low-temperature covellite (CuS), p-type carriers by r²SCAN + SOC (remark: The undoped crystal's own electrons and holes change the coefficient by 10 μV/K or more up to 10²¹ per cm³ at 300 K, up to 10²¹ at 600 K and up to 10²¹ at 900 K, and the second set's often at heavier doping and lower temperature too. Those values hang on the overlap, and on giving electrons and holes the same relaxation time. r2SCAN can close a real gap. HSE06 gives these bands no gap) => Seebeck coefficient at 900 K and a carrier concentration of 1e+18 cm⁻³ 24 μV K⁻¹, Seebeck coefficient at 900 K and a carrier concentration of 1e+19 cm⁻³ 24 μV K⁻¹, Seebeck coefficient at 900 K and a carrier concentration of 1e+20 cm⁻³ 24 μV K⁻¹, Seebeck coefficient at 900 K and a carrier concentration of 1e+21 cm⁻³ 21 μV K⁻¹
HfNbP3O12 (R3c), n-type carriers by HSE06 + SOC => Seebeck coefficient at 900 K and a carrier concentration of 1e+18 cm⁻³ -779 μV K⁻¹, Seebeck coefficient at 900 K and a carrier concentration of 1e+19 cm⁻³ -581 μV K⁻¹, Seebeck coefficient at 900 K and a carrier concentration of 1e+20 cm⁻³ -382 μV K⁻¹, Seebeck coefficient at 900 K and a carrier concentration of 1e+21 cm⁻³ -180 μV K⁻¹
Ru3Zr2Sb2 (R3m), p-type carriers by r²SCAN + SOC (remark: The undoped crystal's own electrons and holes change the coefficient by 10 μV/K or more up to 10¹⁸ per cm³ at 600 K and up to 10¹⁹ at 900 K, and the second set's often at heavier doping and lower temperature too. Those values hang on the gap, and on giving electrons and holes the same relaxation time. HSE06 gives these bands a gap of 1.15 eV) => Seebeck coefficient at 900 K and a carrier concentration of 1e+18 cm⁻³ 374 μV K⁻¹, Seebeck coefficient at 900 K and a carrier concentration of 1e+19 cm⁻³ 389 μV K⁻¹, Seebeck coefficient at 900 K and a carrier concentration of 1e+20 cm⁻³ 250 μV K⁻¹, Seebeck coefficient at 900 K and a carrier concentration of 1e+21 cm⁻³ 100 μV K⁻¹
Sc2GeO5 (C2/c), electrons by HSE06 + SOC => Seebeck coefficient at 900 K and a carrier concentration of 1e+18 cm⁻³ -613 μV K⁻¹, Seebeck coefficient at 900 K and a carrier concentration of 1e+19 cm⁻³ -416 μV K⁻¹, Seebeck coefficient at 900 K and a carrier concentration of 1e+20 cm⁻³ -226 μV K⁻¹
ScLiO2 (I41/amd), n-type carriers by r²SCAN + SOC => Seebeck coefficient at 900 K and a carrier concentration of 1e+18 cm⁻³ -651 μV K⁻¹, Seebeck coefficient at 900 K and a carrier concentration of 1e+19 cm⁻³ -453 μV K⁻¹, Seebeck coefficient at 900 K and a carrier concentration of 1e+20 cm⁻³ -266 μV K⁻¹, Seebeck coefficient at 900 K and a carrier concentration of 1e+21 cm⁻³ -141 μV K⁻¹
NiSrC2 (Amm2), n-type carriers by r²SCAN + SOC (remark: The undoped crystal's own electrons and holes change the coefficient by 10 μV/K or more up to 10¹⁹ per cm³ at 300 K, up to 10²⁰ at 600 K and up to 10²⁰ at 900 K, and the second set's often at heavier doping and lower temperature too. Those values hang on the gap, and on giving electrons and holes the same relaxation time. r2SCAN usually makes a gap too narrow. HSE06 gives these bands a gap of 0.51 eV) => Seebeck coefficient at 900 K and a carrier concentration of 1e+18 cm⁻³ -42 μV K⁻¹, Seebeck coefficient at 900 K and a carrier concentration of 1e+19 cm⁻³ -48 μV K⁻¹, Seebeck coefficient at 900 K and a carrier concentration of 1e+20 cm⁻³ -104 μV K⁻¹, Seebeck coefficient at 900 K and a carrier concentration of 1e+21 cm⁻³ -150 μV K⁻¹
YAgCr2O8 (I-4), holes by r²SCAN + SOC (remark: The undoped crystal's own electrons and holes change the coefficient by 10 μV/K or more up to 10¹⁸ per cm³ at 900 K, and the second set's often at heavier doping and lower temperature too. Those values hang on the gap, and on giving electrons and holes the same relaxation time. r2SCAN usually makes a gap too narrow. HSE06 gives these bands a gap of 2.37 eV; The holes are so heavy that they may hop rather than move in bands, which the calculation assumes) => Seebeck coefficient at 900 K and a carrier concentration of 1e+18 cm⁻³ 364 μV K⁻¹, Seebeck coefficient at 900 K and a carrier concentration of 1e+19 cm⁻³ 644 μV K⁻¹, Seebeck coefficient at 900 K and a carrier concentration of 1e+20 cm⁻³ 452 μV K⁻¹, Seebeck coefficient at 900 K and a carrier concentration of 1e+21 cm⁻³ 254 μV K⁻¹
GaI3O9 (P63), n-type carriers by r²SCAN + SOC => Seebeck coefficient at 900 K and a carrier concentration of 1e+18 cm⁻³ -740 μV K⁻¹, Seebeck coefficient at 900 K and a carrier concentration of 1e+19 cm⁻³ -541 μV K⁻¹, Seebeck coefficient at 900 K and a carrier concentration of 1e+20 cm⁻³ -343 μV K⁻¹, Seebeck coefficient at 900 K and a carrier concentration of 1e+21 cm⁻³ -150 μV K⁻¹
VTaO5 (P21/c), p-type carriers by HSE06 => Seebeck coefficient at 900 K and a carrier concentration of 1e+18 cm⁻³ 784 μV K⁻¹, Seebeck coefficient at 900 K and a carrier concentration of 1e+19 cm⁻³ 585 μV K⁻¹, Seebeck coefficient at 900 K and a carrier concentration of 1e+20 cm⁻³ 387 μV K⁻¹, Seebeck coefficient at 900 K and a carrier concentration of 1e+21 cm⁻³ 189 μV K⁻¹
stannite-type SnCdCu2S4, p-type carriers by HSE06 + SOC => Seebeck coefficient at 900 K and a carrier concentration of 1e+18 cm⁻³ 711 μV K⁻¹, Seebeck coefficient at 900 K and a carrier concentration of 1e+19 cm⁻³ 530 μV K⁻¹, Seebeck coefficient at 900 K and a carrier concentration of 1e+20 cm⁻³ 335 μV K⁻¹, Seebeck coefficient at 900 K and a carrier concentration of 1e+21 cm⁻³ 156 μV K⁻¹
InLiSiO4 (Pnma), p-type carriers by HSE06 + SOC => Seebeck coefficient at 900 K and a carrier concentration of 1e+18 cm⁻³ 844 μV K⁻¹, Seebeck coefficient at 900 K and a carrier concentration of 1e+19 cm⁻³ 646 μV K⁻¹, Seebeck coefficient at 900 K and a carrier concentration of 1e+20 cm⁻³ 448 μV K⁻¹, Seebeck coefficient at 900 K and a carrier concentration of 1e+21 cm⁻³ 250 μV K⁻¹
Ge3Si13 (P1), holes by r²SCAN + SOC (remark: The undoped crystal's own electrons and holes change the coefficient by 10 μV/K or more up to 10¹⁹ per cm³ at 900 K, and the second set's often at heavier doping and lower temperature too. Those values hang on the gap, and on giving electrons and holes the same relaxation time. r2SCAN usually makes a gap too narrow. HSE06 gives these bands a gap of 1.07 eV) => Seebeck coefficient at 900 K and a carrier concentration of 1e+18 cm⁻³ 180 μV K⁻¹, Seebeck coefficient at 900 K and a carrier concentration of 1e+19 cm⁻³ 425 μV K⁻¹, Seebeck coefficient at 900 K and a carrier concentration of 1e+20 cm⁻³ 252 μV K⁻¹, Seebeck coefficient at 900 K and a carrier concentration of 1e+21 cm⁻³ 82 μV K⁻¹